Compound	Space group	Method	Result
Sr2CuNSe	P4/mmm	DFT-r2SCAN	field gradient Vzz (Se) -8.39 ×10²¹ V/m²; field gradient's asymmetry (Se) 0.00
CH3NH3SnI3	No. 6	r2SCAN+rVV10	field gradient Vzz (N) 1.15 ×10²¹ V/m²; field gradient's asymmetry (N) 0.42; quadrupole coupling size (N) 0.569 MHz; highest NQR line (N) 0.486 MHz; field gradient Vzz (Sn) -3.09 ×10²¹ V/m²; field gradient's asymmetry (Sn) 0.54
Pd5Cu2Te	No. 139	DFT-r2SCAN	field gradient Vzz (Cu) 3.22 ×10²¹ V/m²; field gradient's asymmetry (Cu) 0.41; quadrupole coupling size (Cu) 17.1 MHz; highest NQR line (Cu) 8.79 MHz; field gradient Vzz (Te) -6.76 ×10²¹ V/m²; field gradient's asymmetry (Te) 0.00
VP3O9	P212121	r2SCAN+U	field gradient Vzz (V) -7.88 ×10²¹ V/m²; field gradient's asymmetry (V) 0.05; quadrupole coupling size (V) 9.91 MHz; highest NQR line (V) 2.12 MHz
Mn5Pd6Zn	No. 71	DFT-r2SCAN	field gradient Vzz (Zn) -0.93 ×10²¹ V/m²; field gradient's asymmetry (Zn) 0.15; quadrupole coupling size (Zn) 2.74 MHz; highest NQR line (Zn) 0.817 MHz
ScNi2Si2	No. 139	DFT-r2SCAN	field gradient Vzz (Sc) 0.31 ×10²¹ V/m²; field gradient's asymmetry (Sc) 0.00; quadrupole coupling size (Sc) 1.65 MHz; highest NQR line (Sc) 0.353 MHz; field gradient Vzz (Ni) 0.40 ×10²¹ V/m²; field gradient's asymmetry (Ni) 0.00
BiSnIrO6	P-31c	DFT-r2SCAN	field gradient Vzz (O) -8.03 ×10²¹ V/m²; field gradient's asymmetry (O) 0.57; quadrupole coupling size (O) 4.97 MHz; highest NQR line (O) 1.41 MHz
RbSrIrCl6	No. 149	r2SCAN+rVV10	field gradient Vzz (Rb) -2.29 ×10²¹ V/m²; field gradient's asymmetry (Rb) 0.00; quadrupole coupling size (Rb) 7.40 MHz; highest NQR line (Rb) 3.70 MHz; field gradient Vzz (Sr) 4.72 ×10²¹ V/m²; field gradient's asymmetry (Sr) 0.00
antiperovskite Rb3AuO	-	r2SCAN+rVV10	field gradient Vzz (Rb) -19.9 ×10²¹ V/m²; field gradient's asymmetry (Rb) 0.00; quadrupole coupling size (Rb) 64.4 MHz; highest NQR line (Rb) 32.2 MHz; field gradient Vzz (Au) 0.00 ×10²¹ V/m²; field gradient Vzz (O) 0.00 ×10²¹ V/m²
MgRh4Ga3	R-3m	DFT-r2SCAN	field gradient Vzz (Mg) 0.13 ×10²¹ V/m²; field gradient's asymmetry (Mg) 0.00; quadrupole coupling size (Mg) 0.638 MHz; highest NQR line (Mg) 0.191 MHz
Zr6IrGa2	No. 189	DFT-r2SCAN	field gradient Vzz (Ga) 10.1 ×10²¹ V/m²; field gradient's asymmetry (Ga) 0.00; quadrupole coupling size (Ga) 41.7 MHz; highest NQR line (Ga) 20.8 MHz
Fr2NaYF6	No. 225	DFT-r2SCAN	field gradient Vzz (Fr) 0.00 ×10²¹ V/m²; field gradient Vzz (Na) 0.00 ×10²¹ V/m²; field gradient Vzz (Y) 0.00 ×10²¹ V/m²; field gradient Vzz (F) 1.46 ×10²¹ V/m²; field gradient's asymmetry (F) 0.00
NaBiCd2F8	No. 139	DFT-r2SCAN	field gradient Vzz (Na) -0.095 ×10²¹ V/m²; field gradient's asymmetry (Na) 0.00; quadrupole coupling size (Na) 0.238 MHz; highest NQR line (Na) 0.119 MHz; field gradient Vzz (Bi) -2.05 ×10²¹ V/m²; field gradient's asymmetry (Bi) 0.00
NbNi9Si2	No. 123	DFT-r2SCAN	field gradient Vzz (Nb) 2.84 ×10²¹ V/m²; field gradient's asymmetry (Nb) 0.00; quadrupole coupling size (Nb) 22.0 MHz; highest NQR line (Nb) 3.67 MHz; field gradient Vzz (Si) 0.15 ×10²¹ V/m²; field gradient's asymmetry (Si) 0.00
Zn17Ga2	No. 166	DFT-r2SCAN	field gradient Vzz (Ga) -3.11 ×10²¹ V/m²; field gradient's asymmetry (Ga) 0.00; quadrupole coupling size (Ga) 12.9 MHz; highest NQR line (Ga) 6.43 MHz
Fe2Rh7Pt2	No. 2	DFT-r2SCAN	field gradient Vzz (Fe) -0.91 ×10²¹ V/m²; field gradient's asymmetry (Fe) 0.41
CsScO2	No. 122	DFT-r2SCAN	field gradient Vzz (Cs) 5.03 ×10²¹ V/m²; field gradient's asymmetry (Cs) 0.00; quadrupole coupling size (Cs) 0.417 MHz; highest NQR line (Cs) 0.089 MHz; field gradient Vzz (Sc) 1.44 ×10²¹ V/m²; field gradient's asymmetry (Sc) 0.00
Ti8Ni3Pd	P4/mmm	DFT-r2SCAN	field gradient Vzz (Pd) -4.27 ×10²¹ V/m²; field gradient's asymmetry (Pd) 0.00; quadrupole coupling size (Pd) 68.1 MHz; highest NQR line (Pd) 20.4 MHz
KNa2PbF8	No. 10	DFT-r2SCAN	field gradient Vzz (K) -2.07 ×10²¹ V/m²; field gradient's asymmetry (K) 0.19; quadrupole coupling size (K) 3.01 MHz; highest NQR line (K) 1.52 MHz; field gradient Vzz (Na) 1.18 ×10²¹ V/m²; field gradient's asymmetry (Na) 0.08
Ba2Pd4Al3	No. 64	DFT-r2SCAN	field gradient Vzz (Ba) -10.3 ×10²¹ V/m²; field gradient's asymmetry (Ba) 0.51; quadrupole coupling size (Ba) 58.7 MHz; highest NQR line (Ba) 30.6 MHz
VRhGa2	No. 123	DFT-r2SCAN	field gradient Vzz (Ga) -2.22 ×10²¹ V/m²; field gradient's asymmetry (Ga) 0.00; quadrupole coupling size (Ga) 9.19 MHz; highest NQR line (Ga) 4.60 MHz
TlFe2AuI8	No. 12	r2SCAN+U+rVV10	field gradient Vzz (Tl) -8.72 ×10²¹ V/m²; field gradient's asymmetry (Tl) 0.18; field gradient Vzz (Fe) -1.21 ×10²¹ V/m²; field gradient's asymmetry (Fe) 0.67
Ti4NbIn5	No. 123	DFT-r2SCAN	field gradient Vzz (Nb) 6.26 ×10²¹ V/m²; field gradient's asymmetry (Nb) 0.00; quadrupole coupling size (Nb) 48.4 MHz; highest NQR line (Nb) 8.07 MHz
TiTaCu2Si4	No. 99	DFT-r2SCAN	field gradient Vzz (Ti) -0.57 ×10²¹ V/m²; field gradient's asymmetry (Ti) 0.00; quadrupole coupling size (Ti) 3.38 MHz; highest NQR line (Ti) 0.725 MHz; field gradient Vzz (Ta) -6.30 ×10²¹ V/m²; field gradient's asymmetry (Ta) 0.00
Ti2MoB2	No. 127	DFT-r2SCAN	field gradient Vzz (Ti) 0.14 ×10²¹ V/m²; field gradient's asymmetry (Ti) 0.71; quadrupole coupling size (Ti) 0.824 MHz; highest NQR line (Ti) 0.167 MHz; field gradient Vzz (Mo) 10.7 ×10²¹ V/m²; field gradient's asymmetry (Mo) 0.00
CaCr2Al20	No. 227	DFT-r2SCAN	field gradient Vzz (Ca) 0.00 ×10²¹ V/m²; field gradient Vzz (Cr) -1.90 ×10²¹ V/m²; field gradient's asymmetry (Cr) 0.00; quadrupole coupling size (Cr) 6.88 MHz; highest NQR line (Cr) 3.44 MHz
La5Si3	No. 193	DFT-r2SCAN	field gradient Vzz (Si) 2.56 ×10²¹ V/m²; field gradient's asymmetry (Si) 0.24
Ca3AgAl8	No. 160	DFT-r2SCAN	field gradient Vzz (Ag) -0.79 ×10²¹ V/m²; field gradient's asymmetry (Ag) 0.00
KTlMn2Br6	No. 15	r2SCAN+U+rVV10	field gradient Vzz (Mn) 4.10 ×10²¹ V/m²; field gradient's asymmetry (Mn) 0.64; quadrupole coupling size (Mn) 32.8 MHz; highest NQR line (Mn) 9.20 MHz
Na3NpO4(OH)2	No. 43	DFT-r2SCAN	field gradient Vzz (Np) -65.1 ×10²¹ V/m²; field gradient's asymmetry (Np) 0.29; field gradient Vzz (H) 3.97 ×10²¹ V/m²; field gradient's asymmetry (H) 0.03; quadrupole coupling size (H) 0.274 MHz; highest NQR line (H) 0.208 MHz
C10H12CdN10O12	No. 2	r2SCAN+rVV10	field gradient Vzz (Cd) 9.55 ×10²¹ V/m²; field gradient's asymmetry (Cd) 0.30
Ni2Cu6Au	No. 166	DFT-r2SCAN	field gradient Vzz (Ni) 0.53 ×10²¹ V/m²; field gradient's asymmetry (Ni) 0.00; quadrupole coupling size (Ni) 2.07 MHz; highest NQR line (Ni) 1.04 MHz; field gradient Vzz (Cu) 1.76 ×10²¹ V/m²; field gradient's asymmetry (Cu) 0.16